r2SCAN, harmonic, at constant volume gives epsilon-FeSi-type NiSi a lattice specific heat at 298 K in the harmonic approximation (r2SCAN) of 44.2 J/(mol K). When NiSi (Pnma) is measured, the heat capacity is 10.9 cal/(mol K) (293 K).

r2SCAN meta-GGA predicts that Zr3Au (#123) has a min. optical phonon freq. at Γ (imag. as negative) of 80.04 1/cm, an average linear thermal expansion coefficient at 300 K of 9.210 10⁻⁶/K, a Gruneisen gamma at 300 K of 1.659, an isobaric heat capacity at 300 K of 99.92 J/(mol K) and an entropy S at T = 298.15 K of 165.68 J/(mol K).

r2SCAN meta-GGA gives Zr2VMo3 (#166) an E above hull of 0.0 meV atom⁻¹, a cohesive energy of 5.63 eV per atom, a N(EF) of 0.71 per eV per atom, an unenhanced Sommerfeld coefficient γ of 10.02 mJ/(mol K²) and a ρ of 8.11 g/cc.

r2SCAN meta-GGA predicts that CaPd(CO3)2 (R-3) has a heat capacity at constant volume (50 K) of 28 J/(mol K), a heat capacity at constant volume (100 K) of 76 J/(mol K), a heat capacity at constant volume (200 K) of 129 J/(mol K), a heat capacity at constant volume (298 K) of 158 J/(mol K), a heat capacity at constant volume (600 K) of 207 J/(mol K) and a heat capacity at constant volume (1000 K) of 231 J/(mol K).